Crystal, Space group, Method, Cell volume V (Z = 1) [Å³], Volume per atom [Å³]
Cd3Hg3S2Se4, "P1, #1", optB88-vdW, 345.3, 28.78